First-principles data

rhombohedral thallous oxide (Tl₂O) [R-3m, No. 166] / r2SCAN+rVV10 and r2SCAN / conduction-band Fröhlich electron–phonon coupling constant 0.455 / binding energy of the electron polaron 15 meV / averaged LO-phonon energy ELO 32 meV